Ca₂ZnNAs [P2₁/m, No. 11], (100) surface plane, film thickness 12.7 Å
functional: PBEsol
surface ionization energy: 2.3 eV

Ca₃Sb₂P [P6̄2m, No. 189]
functional: HSE06
remark: doubtful: it includes the strain energy of another functional's geometry
ΔE_f: -1.0 eV/atom